Computed values

Os2SbAsTe2 (#4) by r²SCAN => K0 137 GPa
NaCrTiO4 (#13) by r²SCAN => mass density 3.74 g/cm^3, E_hull (compound itself excluded from the hull) 22 meV/atom, cohesive energy 5.67 eV per atom